Simulation summary

| Crystal | Space group | Case | Functional | Remark | Result | measured |
|---|---|---|---|---|---|---|
| Be2C | Fm-3m | - | r2SCAN+rVV10 | - | rigidity modulus 244 GPa; Young's modulus (Y) 526 GPa | Young's modulus = 314.4 GPa (CaF2 type) |
| Ba3Sb2O | Pbam | Cl on O's site | r2SCAN+rVV10 with HSE06 band edges | further charges may be stable | number of unpaired electrons in the +1 charge state 0.00; number of unpaired electrons in the 0 charge state 1 | - |
| Ge<sub>9</sub>Sb<sub>29</sub>Te<sub>62</sub> glass | - | - | r2SCAN with HSE06's shift | a learned potential made the glass; this method failed a lab check: Tauc gap, between like materials | computed Tauc-plot optical bandgap 0.625 eV | - |
| AgCuS | No. 62 | cobalt dopant on a copper site (Co<sub>Cu</sub>) | r2SCAN with HSE06 band edges | - | luminescence band width at room temperature for capture of an electron by the defect with charge +1 0.26 eV | - |
| C18H13NO | C2/c | - | DFT-HSE06 | - | computed energy gap 3.32 eV | - |
| YSc2Mg5 | I4/mmm | - | DFT-r2SCAN | - | hyperbolic bandwidth 0.00 eV; ⟨ε<sub>2</sub>^inter⟩ (800–2500 nm) 36 | - |
| AuPd<sub>3</sub>Sn | No. 63 | - | DFT-r2SCAN | - | shortest Pd–Au bond length 2.76 Å; shortest Pd–Sn bond length 2.76 Å; minimum Pd–Pd interatomic distance 2.79 Å | - |
| SnTe<sub>2</sub> | No. 205 | - | PET-OMat-S (machine-learned potential) | - | bulk modulus 30 GPa | - |